Cs8Mg3Cd(SeO4)8·24H2O in P-1 | DFT (r2SCAN) | net magnetic moment 0.00 μB per formula unit
Ti2TcFe in R-3m | DFT (r2SCAN) (remark: the magnetic order is undecided) | total spin moment per formula unit 0.00 μB
Co2Fe9Si4V in Cmmm | DFT (r2SCAN) | magnetic moment 19.16 μB/formula unit
TlSe-type TlInS2 in I4/mcm | DFT (r2SCAN) | net magnetic moment 0.00 μB/formula unit
Ca7Mn8O48Te8Zn in P312 | r2SCAN+U (remark: the magnetic order is undecided) | total spin moment 0.00 μB per formula unit
Ca3CdO4 in P-3m1 | r2SCAN+rVV10 | total magnetic moment 0.00 μB per formula unit
B2LaRh3 in P6/mmm | DFT (r2SCAN) | magnetic moment per formula unit 0.00 μB
TiFeCoGe in F-43m | DFT (r2SCAN) | total magnetic moment 0.00 μB per formula unit
AuSe2 in P21/m | hybrid DFT (HSE06) | magnetic moment 0.00 μB/formula unit
CoHf(BO3)2 in R-3 | r2SCAN+U | magnetic moment per formula unit 0.00 μB
Br6K2Tc in Fm-3m | r2SCAN+rVV10 | net magnetic moment 0.00 μB/formula unit
LiLuO2 in R-3m | PBE0 | total magnetic moment 0.00 μB per formula unit
CoNi8 in I4/mmm | DFT (r2SCAN) | net moment m per formula unit 7.55 μB
Mn3NZn in Pm-3m | SCAN (remark: not the ground state) | net moment m per formula unit 10.15 μB
Cs2KAsF6 in Fm-3m | r2SCAN+rVV10 | total magnetic moment per formula unit 0.00 μB
MgN3SrV in Cc | DFT (r2SCAN) | net moment 0.00 μB/formula unit